First-principles data

Ta2W3GeSi9 [I4mm], (001)-oriented surface; r2SCAN+rVV10; surface energy 2.06 J/m2